Formula; Symmetry; Functional; Result
K6SI2Cl2; C2/m; r2SCAN+rVV10; "conduction-band density-of-states effective mass 0.52 m_e; effective density of states in the conduction band at 300 K 9.5e+18 cm⁻³; energy separation between the two lowest conduction bands 1.78 eV; effective hole mass 46 m_e; effective hole mass for density of states calculations 17 m_e; 300 K effective density of valence-band states N_V 1.7e+21 cm⁻³"
P3N3Cl3F3; Cmc21; r2SCAN+rVV10 shifted to the HSE06 gap; "refractive index for 589 nm light polarised parallel to the a-axis 1.68; refractive index n_b at 589 nm 1.64; index of refraction along c at a wavelength of 589 nm 1.65"